Compound & System & Method & Remark & ω$_{max}$(Γ) [cm-1] \\
\hline
C15 V$_{2}$Zr & lattice fixed to that of ZrMo$_{2}$ & r2SCAN & without LO-TO splitting & 146 \\